Computed values

Formula; Symmetry; Functional; Upper limit of the phonon spectrum [cm-1]; Average phonon frequency [cm-1]; Debye temperature from the mean lattice vibrational frequency [K]; Width of the widest forbidden frequency range between phonon bands [cm-1]; Zero-point energy [meV atom⁻¹]; cV(298 K) [J/g·K]
YMgRh4In2; P4/mmm; DFT-r2SCAN; 279; 158; 303; 32; 29.4; 0.251
Cs3Sr2PaS6; C2/m; r2SCAN+rVV10; 324; 146; 280; 17; 27.2; 0.285